Simulation summary

HSE06 gives the (V$_\text{Cd}$–In$_\text{Cd}$) defect complex in sphalerite-type CdTe a metastable trap level E$_t$ − E$_v$ (+/0) of 0.44 eV, a metastable trap depth E$_c$ − E$_t$ (+/0) of 1.08 eV, a metastable trap level E$_t$ − E$_v$ (0/-) of 0.21 eV and a metastable trap depth E$_c$ − E$_t$ (0/-) of 1.30 eV.

HSE06 predicts that the (Mg$_\text{Ti}$–F$_\text{O}$) defect complex in rutile TiO$_2$ (P4$_2$/mnm) (remark: sensitive to the host's soft mode; the host may rearrange around F_O–Mg_Ti(+1)) has a metastable trap level E$_t$ − E$_v$ (+/0) of 0.61 eV and a metastable trap depth E$_c$ − E$_t$ (+/0) of 2.77 eV.

HSE06 gives the (V$_\text{Y}$–N$_\text{O}$) defect complex in C-type Y$_2$O$_3$ a metastable trap level E$_t$ − E$_v$ (4+/3+) of 1.04 eV, a metastable trap depth E$_c$ − E$_t$ (4+/3+) of 4.62 eV, a metastable trap level E$_t$ − E$_v$ (3+/2+) of 0.69 eV, a metastable trap depth E$_c$ − E$_t$ (3+/2+) of 4.97 eV, a metastable trap level E$_t$ − E$_v$ (0/-) of 3.43 eV and a metastable trap depth E$_c$ − E$_t$ (0/-) of 2.23 eV.

PBE0 gives N$_\text{O}$ in wurtzite ZnO a metastable trap level E$_t$ − E$_v$ (2+/+) of 0.70 eV and a metastable trap level E$_t$ − E$_v$ (+/0) of 0.72 eV.

HSE06 predicts that Al on La's site next to a vacancy of La in hexagonal La2O3 (P-3m1) (remark: Al_La–v_La can rearrange into a lower defect) has a metastable trap level E$_t$ − E$_v$ (2-/3-) of 1.15 eV and a metastable trap depth E$_c$ − E$_t$ (2-/3-) of 4.16 eV.

HSE06 predicts that the (Zr$_\text{Hf}$–C$_\text{O}$) defect complex in m-HfO$_2$ has a metastable trap level E$_t$ − E$_v$ (5+/4+) of 1.40 eV, a metastable trap depth E$_c$ − E$_t$ (5+/4+) of 4.29 eV, a metastable trap level E$_t$ − E$_v$ (3+/2+) of 2.93 eV, a metastable trap depth E$_c$ − E$_t$ (3+/2+) of 2.76 eV, a metastable trap level E$_t$ − E$_v$ (2+/+) of 2.75 eV and a metastable trap depth E$_c$ − E$_t$ (2+/+) of 2.93 eV.

HSE06 gives the (V$_\text{Al}$–Si$_\text{Al}$) defect complex in sapphire (Al$_2$O$_3$) (remark: Si_Al–v_Al(-4) may not be converged; Si_Al–v_Al can rearrange into a lower defect) a metastable trap level E$_t$ − E$_v$ (3-/4-) of 7.59 eV and a metastable trap depth E$_c$ − E$_t$ (3-/4-) of 0.52 eV.

HSE06 gives the (Ta$_\text{Zr}$–C$_\text{O}$) defect complex in monoclinic ZrO$_2$ (P2$_1$/c) a metastable trap level E$_t$ − E$_v$ (3+/2+) of 2.61 eV, a metastable trap depth E$_c$ − E$_t$ (3+/2+) of 2.59 eV, a metastable trap level E$_t$ − E$_v$ (2+/+) of 2.71 eV, a metastable trap depth E$_c$ − E$_t$ (2+/+) of 2.50 eV, a metastable trap level E$_t$ − E$_v$ (+/0) of 2.81 eV and a metastable trap depth E$_c$ − E$_t$ (+/0) of 2.40 eV.

HSE06 predicts that the (S$_\text{O}$–In$_\text{Ga}$) defect complex in β-Ga$_2$O$_3$ (remark: In_Ga–S_O(+4) may not be converged) has a metastable trap level E$_t$ − E$_v$ (4+/3+) of 1.78 eV and a metastable trap depth E$_c$ − E$_t$ (4+/3+) of 2.40 eV.

HSE06 gives the (V$_\text{Si}$–Ti$_\text{Hf}$) defect complex in hafnon (HfSiO$_4$) (remark: Ti_Hf–v_Si(0) can rearrange into a lower defect; the host may rearrange around Ti_Hf–v_Si(0); Ti_Hf–v_Si can rearrange into a lower defect) a metastable trap level E$_t$ − E$_v$ (0/-) of 1.93 eV and a metastable trap depth E$_c$ − E$_t$ (0/-) of 5.31 eV.

r2SCAN gives O vacancy in rutile GeO2 (P42/mnm) a metastable trap level E$_t$ − E$_v$ (2+/+) of 1.69 eV and a metastable trap level E$_t$ − E$_v$ (+/0) of 1.58 eV.

r2SCAN gives the (Cu$_\text{i}$–Al$_\text{Si}$) defect complex in α-quartz SiO$_2$ (remark: the host may rearrange around Al_Si–Cu_i(-2)) a metastable trap level E$_t$ − E$_v$ (-/2-) of 5.46 eV.

r2SCAN gives the (V$_\text{O}$–B$_\text{Be}$) defect complex in wurtzite BeO (P6$_3$mc) (remark: B_Be–v_O(-3) can rearrange into a lower defect; B_Be–v_O can rearrange into a lower defect) a metastable trap level E$_t$ − E$_v$ (2-/3-) of 6.95 eV.

HSE06 predicts that B on Al's site next to C on N's site in wurtzite AlN (P63mc) (remark: B_Al–C_N(+3) has rearranged away from the named sites) has a metastable trap level E$_t$ − E$_v$ (4+/3+) of 0.37 eV and a metastable trap depth E$_c$ − E$_t$ (4+/3+) of 5.23 eV.

r2SCAN predicts that the (O$_\text{i}$–Si$_\text{N}$) defect complex in β-Si$_3$N$_4$ (P6$_3$/m) (remark: Si_N–O_i can rearrange into a lower defect) has a metastable trap level E$_t$ − E$_v$ (0/-) of 1.56 eV, a metastable trap level E$_t$ − E$_v$ (-/2-) of 4.86 eV and a metastable trap level E$_t$ − E$_v$ (2-/3-) of 3.56 eV.

r2SCAN gives the (O$_\text{F}$–La$_\text{Ca}$) defect complex in CaF$_2$ (Fm-3m) (remark: the host may rearrange around La_Ca–O_F(-2)) a metastable trap level E$_t$ − E$_v$ (-/2-) of 8.10 eV.

r2SCAN gives the (Si$_\text{B}$–C$_\text{B}$) defect complex in cubic BN a metastable trap level E$_t$ − E$_v$ (2+/+) of 3.38 eV and a metastable trap level E$_t$ − E$_v$ (+/0) of 2.93 eV.

HSE06 predicts that the (V$_\text{Zn}$–Al$_\text{Ga}$) defect complex in InGaZnO$_4$ (P2/m) (modeled as an ordered alloy) (remark: the host may rearrange around Al_Ga–v_Zn(0); Al_Ga–v_Zn can rearrange into a lower defect) has a metastable trap level E$_t$ − E$_v$ (0/-) of 1.21 eV and a metastable trap depth E$_c$ − E$_t$ (0/-) of 1.77 eV.

r2SCAN gives the (P$_\text{Si}$–P$_\text{C}$) defect complex in 4H-SiC a metastable trap level E$_t$ − E$_v$ (2+/+) of 2.00 eV and a metastable trap level E$_t$ − E$_v$ (+/0) of 2.08 eV.